First-principles data

Zr2Pt2In (space group P4/mbm) by r²SCAN → states at Fermi level with spin-orbit coupling 0.46 per eV per atom
BaSr4Te5 (space group C2/m) by PBEsol+D3 (remark: doubtful) → mean electron effective mass 0.29 electron masses
TlThBr5 (space group Immm) by r2SCAN+rVV10 shifted to the HSE06 gap → refractive index at 589 nm (along a) 1.84, refractive index at 589 nm (along b) 1.84, refractive index at 589 nm (along c) 1.91
SrAl2(P2O7)2 (space group P-1), electrons in the conduction band by r2SCAN + SOC → Seebeck coefficient at 900 K (doping 1e+18 per cm³) -582 μV/K, Seebeck coefficient at 900 K (doping 1e+19 per cm³) -384 μV/K, Seebeck coefficient at 900 K (doping 1e+20 per cm³) -196 μV/K, Seebeck coefficient at 900 K (doping 1e+21 per cm³) -60 μV/K
RbBaPS4 (space group Pnma) by r2SCAN+rVV10 and r2SCAN → electron Frohlich coupling 3.33, electron polaron binding 67 meV, electron polaron mass 1.4 m_e, hole Frohlich coupling 4.84, hole polaron binding 101 meV, mean longitudinal polar phonon 19 meV
Cd6PdO8 (space group Fm-3m) by r²SCAN → field gradient Vzz (Cd) 6.19 ×10²¹ V/m², field gradient's asymmetry (Cd) 0.49, field gradient Vzz (Pd) 0.00 ×10²¹ V/m²
Sc2InSn3 (space group I4_1/amd) by r²SCAN → width of hyperbolic range 0.00 eV, mean interband ε2 from 800 to 2500 nm 49
LaInAl2O6 (space group R32) by r²SCAN → density 6.395 g/cm³, mean distance to the nearest neighbour 1.973 Å, lattice constant a 5.277 Å, lattice constant c 13.04 Å, mean distance from the In site to its 3 nearest neighbours 2.141 Å
Na2AuSb (space group Cmcm), electrons in the conduction band by HSE06 + SOC → highest power factor over relaxation time (with a coefficient of at least 100 microvolt per K, 600 K) 18 ×10¹⁰ W/(m K² s), highest power factor over relaxation time (with a coefficient of at least 100 microvolt per K, 900 K) 39 ×10¹⁰ W/(m K² s)
zinc-blende GaAs (space group F-43m) by PET-OMAD-S (machine-learned potential) → bulk modulus 64 GPa [measured: bulk modulus = 75.3 GPa (zincblende)]
NaNpO2(CO3) (space group Pmn2_1) by r²SCAN → site moments (Np) 1.56 μB
skutterudite Sn3Ir2Te3 by r2SCAN+rVV10 → bulk over shear modulus 1.66, longitudinal sound speed 4.40 km/s, transverse sound speed 2.55 km/s, mean sound speed 2.83 km/s, Debye temperature 285 K, minimum lattice thermal conductivity 0.61 W/(m K)
V3CN2 (space group Ima2), in the Ta3CN2 lattice by r²SCAN → density of states within about 0.4 eV of the Fermi level 0.401 states/eV per atom
V4W4Sn (space group Imm2), external pressure of 8 GPa by r²SCAN → calculated band gap 0.00 eV
W3MoSe6S2 (space group P3m1), holes by r2SCAN + SOC (remark: The undoped crystal's own electrons and holes change the coefficient by 10 μV/K or more up to 10¹⁸ per cm³ at 600 K and up to 10¹⁹ at 900 K, and the second set's often at heavier doping and lower temperature too. Those values, of which some even have their sign reversed, hang on the gap, and on giving electrons and holes the same relaxation time. r2SCAN usually makes a gap too narrow. HSE06 gives these bands a gap of 0.78 eV) → Seebeck coefficient at 900 K (doping 1e+18 per cm³) -29 μV/K, Seebeck coefficient at 900 K (doping 1e+19 per cm³) 319 μV/K, Seebeck coefficient at 900 K (doping 1e+20 per cm³) 252 μV/K, Seebeck coefficient at 900 K (doping 1e+21 per cm³) 97 μV/K
K2MoO3S (space group C2/m) by r²SCAN → shear modulus 7.3 GPa, Young's modulus 20.1 GPa, Poisson ratio 0.37, density 2.95 g/cm³, hydrostatic bulk modulus 25.4 GPa, universal anisotropy index 14
Cs4NdAc3S8 (space group R-3m) by r2SCAN+rVV10 (remark: 4f levels left out) → energy above hull 8 meV/atom, density 4.97 g/cm³, formation energy with spin-orbit coupling -2.157 eV/atom
Ag3Sc3TiS8 (space group R-3m) by r²SCAN → calculated band gap 0.92 eV
KLaO2 (space group R-3m) by r²SCAN → static dielectric constant 17.9
Ti3CrPt12 (space group P4/mmm) by r²SCAN → nearest neighbours (Ti–Pt) 2.69 Å, nearest neighbours (Pt–Pt) 2.75 Å, nearest neighbours (Cr–Pt) 2.77 Å
CaPt5Sn2 (space group Immm) by r²SCAN → nearest neighbours (Pt–Sn) 2.57 Å, nearest neighbours (Ca–Pt) 3.29 Å
single-layer InSe/TaS2 by r2SCAN+rVV10 → unrelaxed work of separation 0.250 J/m², spacing 3.32 Å, work function of the contact 6.14 eV, change of vacuum level on adding the sheet -0.301 eV
C24H24F6PS16 (space group P-1) by r2SCAN+rVV10 → reflectance (450 nm) 15 %, reflectance (550 nm) 13 %, reflectance (633 nm) 11 %, reflectance (650 nm) 11 %
Sr2Bi (space group I4/mmm) by r2SCAN+rVV10 → field gradient Vzz (Bi) -8.40 ×10²¹ V/m², field gradient's asymmetry (Bi) 0.00, quadrupole coupling size (Bi) 85.7 MHz, highest NQR line (Bi) 14.3 MHz